Calculated properties

Formula & Space group & Case & Theory & Remark & Result \\
\hline
NbPd6Ag & P4/mmm, #123 & - & r2SCAN meta-GGA & - & average volume per atom 15 Å³/atom \\
BaCu2Zn & R3m, #160 & - & r2SCAN meta-GGA & - & R(450 nm) 51 %; R(550 nm) 62 %; R(633 nm) 65 %; R(650 nm) 65 % \\
Sr5Bi3F & I4/mcm & - & HSE06 + SOC & - & relaxation-time-normalized electrical conductivity of the undoped crystal at 300 K 0.30 ×10¹⁸ per Ω m s; relaxation-time-normalized electrical conductivity of the undoped crystal at 600 K 0.89 ×10¹⁸ per Ω m s; relaxation-time-normalized electrical conductivity of the undoped crystal at 900 K 1.8 ×10¹⁸ per Ω m s \\
C10H12N2O8S2 & P-1, #2 & biaxially strained by +2% in the (001) plane, cell otherwise fixed & HSE06+D3 & - & mean nearest-neighbor separation 1.180 Å; shortest center-to-vertex distance in the H coordination polyhedron 1.039 Å; longest H–X distance (X = first-shell neighbor) 1.082 Å \\
scheelite-type CaMoO4 & I4_1/a, #88 & O monovacancy (VO) & HSE06 hybrid DFT & further charges may be stable & 300 K emission peak width (FWHM) for capture of a CBM electron by the +2 charge state 0.76 eV \\
Co(N2H5)2(SO4)2 & P-1, #2 & - & r2SCAN+U+rVV10 & - & single-crystal elastic constant C45 1.8 GPa; single-crystal elastic constant C46 4.2 GPa; single-crystal elastic constant C56 3.3 GPa \\
Ba4TeSeAt2 & P2/m, #10 & - & r2SCAN+rVV10 & - & density of states at the Fermi level with spin-orbit coupling 0.52 per eV per atom \\
Zr3Pd12In & P4/mmm & - & r2SCAN meta-GGA & - & bulk modulus B 178 GPa \\
FeCuP6 & C2/m, #12 & 57Fe Mössbauer spectrum & r2SCAN meta-GGA & - & Fe Mössbauer isomer shift with respect to α-iron -0.04 mm/s; Fe Mössbauer ΔE_Q -0.47 mm/s; iron electric field gradient (V_zz) -2.70 ×10²¹ V/m²; EFG asymmetry parameter η at the Fe site 0.51 \\
Mg4Au3Zn & P4/mmm, #123 & - & r2SCAN meta-GGA & - & occupation n_5d per Au atom 9.8; mean energy of the filled gold 5d states measured from the Fermi level -5.13 eV; occupation n_3d per Zn atom 10; mean energy of the filled zinc 3d states measured from the Fermi level -7.73 eV \\
Sr2ZnCdO2Te2 & Cm & - & HSE06 hybrid DFT & - & calculated smallest direct gap 2.433 eV \\
TiMoN2 & P63/mmc & (10-13) surface & r2SCAN meta-GGA & - & surface energy per unit area 1.2 J/m^2 \\
NaBaScWO6 & F-43m, #216 & - & HSE06 hybrid DFT & - & calculated direct band gap 3.80 eV; ρ 6.21 g cm⁻³; signed distance to the hull of all other phases (positive above) 33 meV per atom \\
F-43m CdSe(110) on F-43m AlSb(110) & - & - & r2SCAN+rVV10 with HSE06 band edges & - & barrier height for holes going from CdSe to AlSb -1.11 eV \\
ThFeAsN & P4/nmm, #129 & at 600 kelvin & r2SCAN meta-GGA & - & lattice thermal conductivity along the a axis 9.0 W/m·K; κ_ph ∥ b 9.0 W/m·K; lattice thermal conductivity along the c axis 1.9 W/m·K \\
Si & - & Se–H complex (Se_Si–H_i) & HSE06 hybrid DFT & - & binding energy (Se_Si^0 + H_i^+ -> (Se_Si-H_i)^+, energy released on pairing) 1.97 eV; binding energy (Se_Si^+ + H_i^- -> (Se_Si-H_i)^0, energy released on pairing) 1.56 eV \\